First-principles data

tetragonal CuBe₂AlSe₄ (I-42m) was studied in HSE06, where its volume of the conventional unit cell (16 atoms) equals 310.2 Å³.
Within PET-OMat-S (machine-learned potential), tetragonal Pb₄HgS₃Se₂ (I4mm) is found to have a volume of the conventional unit cell (Z = 2) of 546.8 Å³.
monoclinic CaLa₂VO₆ (P2₁/c) was studied in r2SCAN+U, where its volume of the conventional unit cell (20 atoms) equals 267.0 Å³ and its volume per atom equals 13.35 Å³.
Within PBEsol, orthorhombic Sn₂CGe (Pmc2₁) is found to have a volume of the conventional unit cell of 171.5 Å³ and a number of atoms in the cell of 8.
Pb2HfSnO6 (I4mm) was studied in PBEsol, where its volume of the conventional unit cell equals 278.1 Å³ and its number of formula units Z equals 2.
monoclinic AgCu₇O₄ (P2/m) was studied in r²SCAN, where its volume of the conventional unit cell (Z = 1) equals 161.5 Å³.
Within HSE06, monoclinic Si₂Te₃ (C2/m) is found to have a volume of the conventional unit cell (Z = 4) of 783.8 Å³ and a volume per atom of 39.19 Å³.
MoPt2-type VPt2 (Immm) was studied in PET-MAD-S 1.6 (machine-learned potential), where its volume of the conventional unit cell (6 atoms) equals 86.53 Å³.